First-principles data

With DFT (PBEsol), we obtain for Nb4Si [P4/nbm] a unit cell volume (70 atoms) of 1173 Å³.

With DFT (r2SCAN), we obtain for ScZr4N4 [I4/m] a unit cell volume (Z = 2) of 241.2 Å³.

Calculations on Rh2Ni5Cr2 [P-1] with DFT (r2SCAN) yield a unit cell volume (Z = 1) of 106.6 Å³.

With MACE-MPA-0 (machine-learned potential), we obtain for Fe3V2Si [P6_3/mmc] a unit cell volume of 142.7 Å³ and a number of formula units Z of 2.

With r2SCAN+rVV10, we obtain for Fe5B2 [Cmmm] a unit cell volume of 135.0 Å³ and a number of atoms in the cell of 14.

Calculations on VAgAl2 [P4/mmm] with hybrid DFT (HSE06) yield a unit cell volume of 60.77 Å³ and a number of atoms in the cell of 4.

With PET-OMAD-S (machine-learned potential), we obtain for TaMoCN [P4/mmm] a unit cell volume of 41.67 Å³ and a number of atoms in the cell of 4.

With HSE12s, we obtain for Ga4C2SSe [I-4] a unit cell volume of 260.7 Å³ and a number of formula units Z of 2.

Calculations on Mg3CaC6 [Pm] with DFT (r2SCAN) yield a unit cell volume of 136.2 Å³, a number of atoms in the cell of 10 and a volume per atom of 13.62 Å³.

With hybrid DFT (HSE06), we obtain for ZnHg3MgTe5 [R3m] a unit cell volume (hexagonal axes) of 1013 Å³ and a number of formula units Z of 3.

With r2SCAN+rVV10, we obtain for MgNiAl6V6O24(AsO4)2 [R3] a unit cell volume (hexagonal axes, 144 atoms) of 1679 Å³ and a volume per atom of 11.66 Å³.

Calculations on SnZr4C2Sb [P-6m2] with mBEEF yield a unit cell volume of 141.8 Å³ and a number of atoms in the cell of 8.

Calculations on CaMg2Au6 [Immm] with DFT (r2SCAN) yield a unit cell volume (18 atoms) of 360.4 Å³ and a volume per atom of 20.02 Å³.

Calculations on AlCu5Pt [R3m] with hybrid DFT (HSE06) yield a unit cell volume (hexagonal axes) of 274.2 Å³, a number of atoms in the cell of 21 and a volume per atom of 13.06 Å³.

Calculations on AlInO3 [R32] with DFT (PBE) yield a unit cell volume (hexagonal axes) of 327.0 Å³, a number of atoms in the cell of 30 and a volume per atom of 10.90 Å³.

Calculations on Ag2Pd15La2 [R-3m] with DFT (r2SCAN) yield a unit cell volume (hexagonal axes) of 989.0 Å³ and a number of atoms in the cell of 57.

Calculations on Pb3I2O6Cl4 [C2/c] with DFT (r2SCAN) yield a unit cell volume (60 atoms) of 1224 Å³.

With MACE-MPA-0 (machine-learned potential), we obtain for LaAlO3 [Imma] a unit cell volume (Z = 4) of 223.5 Å³.

With DFT (r2SCAN), we obtain for Pt2BiO4 [I4_1/a] a unit cell volume of 356.7 Å³, a number of formula units Z of 4 and a volume per atom of 12.74 Å³.

Calculations on Sn5Rh3Y2 [Cmc2_1] with DFT (PBEsol) yield a unit cell volume (40 atoms) of 820.8 Å³.

Calculations on IrCoMnSi [R-3m] with DFT (r2SCAN) yield a unit cell volume (hexagonal axes, Z = 6) of 294.5 Å³ and a volume per atom of 12.27 Å³.

With B1WC, we obtain for BaB2PbO6 [R-3] a unit cell volume (hexagonal axes) of 401.8 Å³ and a number of formula units Z of 3.

Calculations on V2TiNa3Te6 [C2/m] with r2SCAN+rVV10 yield a unit cell volume (Z = 2) of 628.1 Å³.

Calculations on CaLaRuCu [Amm2] with DFT (PBEsol) yield a unit cell volume (8 atoms) of 178.7 Å³.